With derived from a search for surface states (r²SCAN), we obtain for Cd1 Mg1 S4 Zn2 in Pmm2 (remark: may differ on a face or cut of like energy) a semi-local surface gap normalised to the bulk value, E_g,surf/E_g,bulk of 90 %.

With derived from a search for surface states (r²SCAN), we obtain for Ag1 Nd1 O2 in R-3m (remark: 4f levels left out) a semi-local surface gap normalised to the bulk value, E_g,surf/E_g,bulk of 91 %.